Formula; Space group; Functional; Mean distance from S to its 6 nearest neighbours [Å]; Mean distance from Se to its 6 nearest neighbours [Å]
monoclinic Eu4O4SeS; C2/m, #12; GGA-PBEsol; 2.943; 2.963